DFT (PBEsol) gives TiSi [Cmmm] a unit-cell volume (4 atoms) of 56.38 Å³ and a volume per atom of 14.10 Å³.
DFT (PBEsol) predicts that Ga₃InSb₄ [P4̄3m] has a unit-cell volume of 239.8 Å³ and a number of formula units Z of 1.